Calculated properties

With DFT-r2SCAN, we obtain for rhombohedral InHf$_{4}$S$_{8}$ (R3m, #160) a modulus of rigidity of 17 GPa and a Young's modulus of elasticity of 41 GPa.

With DFT-r2SCAN, we obtain for hexagonal Sc$_{4}$InC$_{2}$As (P$\bar{6}$m2, #187) a modulus of rigidity of 61.6 GPa, a Young's modulus of elasticity of 153 GPa, a ν of 0.24, a density ρ of 4.68 g/cm³, a K of 99.5 GPa and a universal elastic anisotropy index of 0.12.

With DFT-r2SCAN, we obtain for orthorhombic CoIr$_{2}$ (Immm, #71) a modulus of rigidity of 169 GPa, a Young's modulus of elasticity of 427 GPa, a ν of 0.26, a density ρ of 18.6 g/cm³, a K of 300 GPa and a universal elastic anisotropy index of 0.41.

With DFT-r2SCAN, we obtain for cubic MgPdPtIn (F$\bar{4}$3m, #216) a modulus of rigidity of 29.5 GPa, a Young's modulus of elasticity of 82.5 GPa, a ν of 0.40, a density ρ of 11 g/cm³, a K of 137 GPa and a universal elastic anisotropy index of 12.

With DFT-r2SCAN, we obtain for cubic TiVWAl (F$\bar{4}$3m, #216) a modulus of rigidity of 82.2 GPa, a Young's modulus of elasticity of 212 GPa, a ν of 0.29, a density ρ of 8.49 g/cm³, a K of 168 GPa and a universal elastic anisotropy index of 0.55.

Calculations on monoclinic Sc$_{5}$GeTe$_{5}$ (C2/m, #12) with r2SCAN+rVV10 yield a modulus of rigidity of 40 GPa and a Young's modulus of elasticity of 99 GPa.

With r2SCAN+rVV10, we obtain for orthorhombic CdSeO$_{3}$·H$_{2}$O (Pnma, #62) a modulus of rigidity of 14.7 GPa, a Young's modulus of elasticity of 38.1 GPa, a ν of 0.30, a density ρ of 4.52 g/cm³, a K of 26.1 GPa and a universal elastic anisotropy index of 1.6. In the lab, CdSeO3(H2O) (orthorhombic) shows a density of 4.355 g/cm³ (calculated from X-ray cell).

With r2SCAN+rVV10, we obtain for tetragonal CuIn$_{2}$AsSe$_{2}$ (I$\bar{4}$m2, #119) a modulus of rigidity of 24.3 GPa, a Young's modulus of elasticity of 64.6 GPa, a ν of 0.33, a density ρ of 5.71 g/cm³, a K of 62.6 GPa and a universal elastic anisotropy index of 0.90.